Simulation summary

Compound  Symmetry  Theory  Result
Sr2BiSbO6  R-3, No. 148  SevenNet-l3i5 (machine-learned potential)  unit cell volume (hexagonal axes) 459.3 Å³; number of formula units Z 3
Ca-Ni-Cu compound Ca2NiCu  R3m, No. 160  WC  unit cell volume (hexagonal axes) 296.0 Å³; number of atoms in the cell 12
Pd5SbSe  P4/mmm, No. 123  DFT-r2SCAN  unit cell volume 118.0 Å³; number of formula units Z 1
Ba9Hf7O21(OH)4  P1  DFT-HSE06  unit cell volume (45 atoms) 634.5 Å³
Ni-Cu compound NiCu3  Pmmn, No. 59  DFT-PBEsol  unit cell volume (8 atoms) 88.33 Å³
Sr3NCl3  Pm-3m, No. 221  PET-OMat-S+D3(BJ) (machine-learned potential)  unit cell volume (Z = 1) 184.5 Å³
V-Cr-Ru compound V2CrRu9  P4/mmm, No. 123  DFT-r2SCAN  unit cell volume 160.1 Å³; number of atoms in the cell 12
indium gallium aluminum antimonide InGaAl2Sb4  P-4m2, No. 115  PBEsol+D3  unit cell volume 241.1 Å³; number of formula units Z 1
BiBr3 (bismuth bromide)  P21/c, No. 14  rev-vdW-DF2  unit cell volume (8 atoms) 284.5 Å³
Ni-Fe compound NiFe  P-6m2, No. 187  DFT-PBEsol  unit cell volume (2 atoms) 21.66 Å³
U3Cu3Sb4  I-43d  DFT-r2SCAN  unit cell volume (Z = 4) 912.0 Å³; volume per atom 22.80 Å³
Mg3O2Se  Immm, No. 71  DFT-PBEsol  unit cell volume (Z = 2) 157.6 Å³; volume per atom 13.13 Å³
Fe-Pt-Ni-Pd compound Fe4Pt4Ni3Pd  P1, No. 1  EAM (force field)  unit cell volume 149.2 Å³; number of atoms in the cell 12; volume per atom 12.43 Å³
rubidium barium niobium selenide RbBaNbSe4  P21/m, No. 11  DFT-PBE  unit cell volume (Z = 2) 509.2 Å³
cesium silver calcium fluoride CsAg3Ca4F12  Im-3, No. 204  DFT-r2SCAN  unit cell volume 641.6 Å³; number of formula units Z 2
ordered SrCdSi0.5Ge0.5  P4mm, No. 99  DFT (LDA)  unit cell volume (6 atoms) 144.6 Å³; volume per atom 24.09 Å³